Simulation summary

monoclinic Ga₇P₄As₂Sb [Cm, #8]
functional: SevenNet-l3i5 (machine-learned potential)
unit cell volume (28 atoms): 635.6 Å³

hexagonal AlAg₂BC₂ [P6̄m2, #187]
functional: DFT (PBEsol)
cell volume: 71.40 Å³
number of atoms in the cell: 6

AsS2 [P21]
functional: rVV10
unit cell volume: 554.9 Å³
number of atoms in the cell: 24
volume per atom: 23.12 Å³

hexagonal SnGa [P6̄m2, #187]
functional: PBEsol+D3(BJ)
volume of the conventional unit cell (2 atoms): 43.02 Å³

tetragonal ScSr₂O₃Cl [P4/nmm, #129]
functional: MACE-MPA-0 (machine-learned potential)
cell volume V (Z = 2): 241.6 Å³
volume per atom: 17.25 Å³

trigonal Mo₂SSe₃ [P3m1, #156]
functional: GFN1-xTB (tight binding)
remark: doubtful: it relaxed to a cell whose proportions differ from the given one's by over 8%
unit-cell volume: 117.6 Å³
number of atoms in the cell: 6

B2 LaMg [Pm-3m]
functional: optB86b-vdW
volume of the conventional unit cell (2 atoms): 60.76 Å³

tetragonal NbSiSb [P4/nmm, #129]
functional: r2SCAN meta-GGA
conventional cell volume (Z = 2): 109.7 Å³

monoclinic NbTaC₂ [Pm, #6]
functional: DFT (PBEsol)
conventional cell volume: 141.4 Å³
number of atoms in the cell: 12
volume per atom: 11.78 Å³

La2Y3Ru2 [C2/m]
functional: r2SCAN meta-GGA
conventional cell volume (Z = 2): 393.0 Å³

monoclinic As₄O₄SeTe [C2/m, #12]
functional: PBE+D3(BJ)
cell volume (20 atoms): 327.9 Å³

tetragonal AlCaGeF [P4/nmm, #129]
functional: r2SCAN meta-GGA
volume of the conventional unit cell (8 atoms): 143.5 Å³
volume per atom: 17.94 Å³

rhombohedral SnPt₂La [R3̄m, #166]
functional: r2SCAN meta-GGA
unit cell volume (hexagonal axes): 272.8 Å³
number of atoms in the cell: 12

tetragonal Fe₂Na₂GeO₆ [P4₃, #78]
functional: r²SCAN+U
unit cell volume: 651.2 Å³
number of formula units Z: 4

monoclinic Mg₂SiGeO₆ [Cm, #8]
functional: DFT (PBEsol)
conventional cell volume: 193.2 Å³
number of formula units Z: 2

monoclinic Mo₂Ti₂ZrHfN₆ [Pm, #6]
functional: DFT (PBE)
volume of the unit cell (12 atoms): 127.6 Å³
volume per atom: 10.63 Å³